## BiNSr$_4$Te in I4mm
r²SCAN with spin–orbit coupling results
remark: The undoped crystal's own electrons and holes change the coefficient by 10 μV/K or more up to 10¹⁸ per cm³ at 900 K, and the second set's often at heavier doping and lower temperature too. Those values hang on the gap, and on giving electrons and holes the same relaxation time. r2SCAN usually makes a gap too narrow. HSE06 gives these bands a gap of 0.94 eV
relaxation-time-normalized electrical conductivity of the undoped crystal parallel to the a axis at 600 K: 0.0036 ×10¹⁸ per Ω m s
relaxation-time-normalized electrical conductivity of the undoped crystal parallel to the a axis at 900 K: 0.070 ×10¹⁸ per Ω m s
intrinsic electrical conductivity in the c direction divided by the relaxation time at 600 K: 0.0012 ×10¹⁸ per Ω m s
intrinsic electrical conductivity in the c direction divided by the relaxation time at 900 K: 0.023 ×10¹⁸ per Ω m s

## Fd-3m MgCu2(100) on P21/c Pd7Se2(10-1)
r²SCAN+rVV10 results
work of separation (WoS): 3.06 J/m2
closest atomic contact across the interface: 2.37 angstrom
CPD: -1.33 eV

## tellurium(VI) oxide in C2/m, at 300 K
r²SCAN+rVV10 results
frequency below which phonons contribute 50% of κ$_L$ in 100 nm grains: 97 cm^-1
frequency below which phonons contribute 90% of κ$_L$ in 100 nm grains: 282 cm^-1

## CuF$_6$InLi in P4$_2$nm
DFT-r2SCAN results
computed energy band gap: 1.12 eV

## Al$_5$Ti$_2$Y in I4/mmm
DFT-r2SCAN results
resistivity–mean free path product along the worst axis: 40.3 ×10⁻¹⁶ Ω m²

## Al$_3$MnNi$_2$Y$_3$ in P$\bar{6}$2m, -0.75% biaxial strain in the (0001) plane
DFT-PBEsol results
length of lattice vector a: 6.866 angstrom
c-axis length: 3.951 angstrom
density: 5.353 g/cm³
⟨d$_{NN}$⟩: 2.690 angstrom
shortest Mn–neighbor distance in the first coordination shell: 2.586 angstrom
first-shell Mn bond distance (max.): 2.878 angstrom

## HfTiCu in I4mm
DFT-r2SCAN results
real part of the dielectric function at 633 nm: 5.9
imaginary part of the relative permittivity at 633 nm: 27

## TaNb2In in Cmmm
DFT-r2SCAN results
N(E$_F$) with SOC: 0.85 per eV per atom